Ba₅As₃O₁₂F apatite by G₀W₀@r2SCAN => calculated fundamental band gap from G₀W₀ 7.35 eV